DFT results

- Li6S2Se (I4/mmm): r²SCAN volume of the unit cell 291.1 Å³, number of atoms in the cell 18
- MoCo2B4 (Immm): PET-OMat-S (machine-learned potential) unit-cell volume (14 atoms) 115.3 Å³, volume per atom 8.234 Å³